Simulation summary

cubic ZnAg3 (space group Pm-3m) by WC → unit-cell volume (Z = 1) 64.34 Å³
AsTeBr (space group P63mc) by r²SCAN+D3(BJ) → unit cell volume 172.1 Å³, number of formula units Z 2
9R-barium ruthenium trioxide by PET-OMat-S (machine-learned potential) → unit cell volume (hexagonal axes, 45 atoms) 638.9 Å³
monoclinic Li4MnCr3O8 (space group C2/m) by r²SCAN+U → unit-cell volume (32 atoms) 282.6 Å³
MnCuZn2 (space group P4/mmm) by SevenNet-l3i5 (machine-learned potential) → unit cell volume 52.92 Å³, number of atoms in the cell 4
hexagonal NbVPd6 (space group P-6m2) by r²SCAN → cell volume V (8 atoms) 119.6 Å³
LiBH4S4 (space group Pc) by r²SCAN → conventional cell volume (20 atoms) 308.8 Å³
CaSm3H6 (space group R-3m) by GGA-PBE → cell volume (hexagonal axes) 940.2 Å³, number of formula units Z 6
SrHg2Ge2 (space group I4/mmm) by HSE06 → unit cell volume 247.6 Å³, number of formula units Z 2, volume per atom 24.76 Å³
orthorhombic ordered Zn0.5Hg0.5S0.25Se0.5Te0.25 (space group Amm2) by Stillinger-Weber (force field) → unit-cell volume (16 atoms) 414.9 Å³
tetragonal ordered CsNaSe0.5Te0.5 (space group P4mm) by PET-OMAD-S (machine-learned potential) → unit cell volume 214.5 Å³, number of atoms in the cell 6
rhombohedral KNaGeB3 (space group R-3m) by r²SCAN → cell volume V (hexagonal axes) 634.7 Å³, number of formula units Z 6, volume per atom 17.63 Å³